DFT results

With r2SCAN meta-GGA, we obtain for Sc in an interstitial position in Zr$_6$P$_2$O (C2/m, no. 12) a single-atom scandium binding energy in the host of -4.18 eV, a volume change on inserting one Sc atom of 23.3 Å3 and a ΔM$_{tot}$ of the cell on adding one Sc atom of 0.00 Bohr magnetons.

With Stillinger-Weber (force field), we obtain for Cd3HgSTe3 (P3m1) (-1% uniaxial strain along [11-20]) a frequency of the lowest Γ-point optical mode (negative values denote imaginary frequencies) of 33.70 1/cm.

Calculations on tribarium diarsenide (I$\bar{4}$2d, no. 122) with r2SCAN+rVV10 shifted to the HSE06 gap yield a calculated offset of the absorption onset above the band gap of 0.21 eV, an absorption threshold for vertical transitions at α = 10 μm⁻¹ of 2.05 eV, a 589 nm absorption coefficient due to k-conserving transitions of 11 per μm and a maximum theoretical PV efficiency for a 0.5-micrometer-thick absorber (direct absorption only) of 15.8 %.

Calculations on C$_7$H$_{12}$N$_2$O$_3$ (P$\bar{1}$, no. 2) with r2SCAN+rVV10 yield a shortest H–O distance of 1.01 Å, a shortest C–H distance of 1.08 Å, a shortest C–O distance of 1.25 Å and a shortest C–N distance of 1.33 Å.

Calculations on a SiC(110) [F$\bar{4}$3m]/monoclinic Ta$_2$O$_5$(100) junction with r2SCAN+rVV10 yield a work of separation per unit area of 1.94 J m-2, a shortest distance across the interface of 1.43 Å and an interfacial dipole shift of -0.13 eV.

Calculations on ScGaB$_2$O$_6$ (R$\bar{3}$, no. 148) with r2SCAN meta-GGA yield a mean atomic volume of 9.3 Å³/atom.

Calculations on Y$_3$ZnTe (C2/m, no. 12) with r2SCAN+rVV10 yield a number of 4d electrons per yttrium atom in filled states of 2.2, an yttrium 4d band centre (filled states only, Fermi level at zero) of -1.60 eV, a number of 3d electrons per zinc atom in filled states of 9.9, a zinc 3d band centre (filled states only, Fermi level at zero) of -7.13 eV, a number of 5s electrons per tellurium atom in filled states of 1.6 and a tellurium 5s band centre (filled states only, Fermi level at zero) of -12.55 eV.

With r2SCAN meta-GGA, we obtain for Ti$_2$AuAl$_2$ (P4/mbm, no. 127) a Ti 3d PDOS at E$_F$ (states/eV/Ti atom) of 0.64, an Au 5d PDOS at E$_F$ (states/eV/Au atom) of 0.054 and an Al 3p PDOS at E$_F$ (states/eV/Al atom) of 0.11.

With r2SCAN meta-GGA, we obtain for CuMg$_2$IrO$_6$ (P1, no. 1) a single-crystal elastic constant C24 of 37.1 GPa, a single-crystal elastic constant C25 of -9.5 GPa, a single-crystal elastic constant C26 of 0.2 GPa, a single-crystal elastic constant C34 of 24.1 GPa, a single-crystal elastic constant C35 of -7.5 GPa and a single-crystal elastic constant C36 of -0.6 GPa.

Calculations on PrFe2Ge2 (I4/mmm) with r2SCAN meta-GGA yield a DOS(E$_F$) of 0.46 per eV per atom.

Calculations on MnAlCrO4 (Imma) with r2SCAN+U yield a highest phonon frequency ω$_{max}$ of 739 1/cm, a highest Γ-point LO phonon wavenumber of 735 1/cm, an average phonon frequency ⟨ω⟩ of 418 1/cm, a T$_D$ derived from the average phonon frequency of 802 K, a largest gap in the vibrational density of states (VDOS) of 0 1/cm and a vibrational zero-point energy of 77.8 meV atom⁻¹.

Calculations on the neutral O vacancy (site 1 of 6) in MgZnSn$_3$O$_8$ (Cm, no. 8) (26-atom cell, from the pure elements) with r2SCAN meta-GGA yield a formation energy of 4.33 eV.